Compound & Space group & System & Functional & Result \\
\hline
CsPrSiTe$_{4}$ & P2$_{1}$/m, #11 & - & r2SCAN+rVV10 shifted to the HSE06 gap & static refractive index n(0) 2.60; electronic dielectric constant 6.77; real refractive index (589 nm) 2.96; birefringence in the long-wavelength limit 0.165; optical anisotropy Δn (589 nm) 0.360; optical absorption edge at 1 μm⁻¹ (direct transitions only) 2.19 eV \\
BaPt$_{5}$Ge$_{2}$ & Immm, #71 & - & r2SCAN & interband contribution to ε$_{2}$ at 0.5 eV 45; interband contribution to ε$_{2}$ at 0.75 eV 49; interband contribution to ε$_{2}$ at 1 eV 34; interband contribution to ε$_{2}$ at 1.25 eV 32; interband contribution to ε$_{2}$ at 1.5 eV 25; interband contribution to ε$_{2}$ at 2 eV 20 \\
Zr2Zn & I4/mmm & Zn 2p core level, reference: zinc, in space group 194 & r2SCAN & BE relative to E$_{F}$ 1021.18 eV; binding energy shift ΔE$_{B}$ -0.62 eV; initial-state shift -0.36 eV; core-level shift due to final-state effects -0.27 eV \\
Al2TeO6 & Pnnm & - & r2SCAN shifted to the HSE06 gap & refractive index at 589 nm for light polarized along a 1.77; b-axis refractive index at 589 nm 1.88; c-axis refractive index at 589 nm 1.83 \\
LaCoRhSn$_{2}$ & P4/nmm, #129 & - & r2SCAN & lanthanum 5d occupation number per atom 2.1; band center ε_5d − E$_{F}$ of occupied La states -2.40 eV; lanthanum 4f occupation number per atom 0.2; band center ε_4f − E$_{F}$ of occupied La states -1.53 eV; cobalt 3d occupation number per atom 7.9; band center ε_3d − E$_{F}$ of occupied Co states -1.67 eV \\
Cu$_{3}$Ag$_{2}$Au$_{4}$ & C2/m, #12 & - & r2SCAN & computed energy band gap 0.00 eV \\
NiBiAs & P2$_{1}$/c, #14 & - & r2SCAN & interband contribution to ε$_{2}$ at 0.5 eV 63; interband contribution to ε$_{2}$ at 0.75 eV 49; interband contribution to ε$_{2}$ at 1 eV 34; interband contribution to ε$_{2}$ at 1.25 eV 31; interband contribution to ε$_{2}$ at 1.5 eV 32; interband contribution to ε$_{2}$ at 2 eV 32 \\
Cs$_{3}$HF$_{2}$ & P$\bar{3}$m1, #164 & - & r2SCAN+rVV10 & volume per atom 27.6 A^3/atom \\
La$_{2}$GaBi & Cmcm, #63 & - & r2SCAN+rVV10 & DOS at E$_{F}$ 0.44 per eV per atom \\
Sc$_{4}$CO & Imma, #74 & - & r2SCAN & CIE L* 72; CIELAB red-green coordinate a* -4; color parameter b* 18; chroma C* 18 \\
Ca4BiSe2Cl & I4/mmm & - & BLYP & ΔH$_{f}$ -1.79 eV atom⁻¹ \\
CrRh$_{5}$Al$_{4}$ & P4/mmm, #123 & - & r2SCAN & maximum integrated spin magnetization within an atomic sphere 3.14 Bohr magnetons \\
Sc$_{12}$PdIn$_{3}$ & P4/mmm, #123 & - & r2SCAN & DOS at E$_{F}$ 0.80 per eV per atom \\
CsSrCdF6 & Imma & - & r2SCAN & average atomic basin volume of cesium from Bader analysis 36.5 Å³; average atomic basin volume of strontium from Bader analysis 17.1 Å³; average atomic basin volume of cadmium from Bader analysis 13.4 Å³; average atomic basin volume of fluorine from Bader analysis 16.8 Å³ \\
K2NiF4-type dicalcium silicate & - & iron on the calcium site, in the growth limit that most favours this defect & r2SCAN with HSE06 band edges & defect formation energy ΔH$_{D}$,q (q = +2, E$_{F}$ = E$_{V}$) -1.17 eV; defect formation energy ΔH$_{D}$,q (q = +1, E$_{F}$ = E$_{V}$) -0.57 eV; defect formation energy ΔH$_{D}$,q (q = 0, E$_{F}$ = E$_{V}$) 1.83 eV; defect formation energy ΔH$_{D}$,q (q = -1, E$_{F}$ = E$_{V}$) 6.23 eV; defect formation energy ΔH$_{D}$,q (q = -2, E$_{F}$ = E$_{V}$) 11.96 eV; defect formation energy ΔH$_{D}$,q (q = -3, E$_{F}$ = E$_{V}$) 18.67 eV \\
NbMn$_{4}$Rh & F$\bar{4}$3m, #216 & - & r2SCAN & nearest-neighbour Mn–Mn distance 2.43 Å; shortest Mn–Rh bond length 2.88 Å; shortest Nb–Mn bond length 2.89 Å \\
C$_{11}$H$_{11}$N$_{3}$O$_{4}$ & P$\bar{1}$, #2 & - & HSE06 & computed min. direct gap 2.95 eV; computed energy gap including spin-orbit interaction 2.92 eV \\
Mg$_{2}$Mn$_{3}$TiS$_{8}$ & C2/m, #12 & - & r2SCAN & stiffness coefficient c$_{46}$ 15.5 GPa \\
VTe$_{3}$ & P2$_{1}$/m, #11 & - & r2SCAN+rVV10 & DOS at E$_{F}$ 0.44 per eV per atom \\
samarium ditelluride & P4/nmm, #129 & (100) surface, outermost layer half a layer of SmTe$_{2}$, subsurface SmTe$_{2}$ & r2SCAN+rVV10 & outward displacement of the outermost Sm atoms relative to the slab centre -0.52 Å \\
In$_{2}$AlNAs$_{2}$ & P3m1, #156 & - & PET-MAD-S 1.6 (machine-learned potential) & minimum optical phonon frequency ω$_{min}$ at the Γ point (imaginary modes negative) 51.12 cm⁻¹ \\
Rb$_{2}$AgPuBr$_{6}$ & P2$_{1}$/c, #14 & - & r2SCAN+U & E_above_hull 17 meV per atom; density 4.76 g/cc \\
TlMgBiBr$_{6}$ & P312, #149 & - & PET-OMat-S (machine-learned potential) & arithmetic mean of the Voigt and Reuss shear moduli 5.38 GPa; Young's modulus E in the Hill approximation 14.28 GPa; elastic modulus C$_{11}$ 28.28 GPa; elastic modulus C$_{12}$ 15.20 GPa; elastic modulus C$_{13}$ 9.39 GPa; elastic modulus C$_{33}$ 13.01 GPa \\
Fe$_{5}$Co$_{3}$Ni$_{6}$ & Cm, #8 & - & PBEsol & net magnetization 1.51 μB per atom \\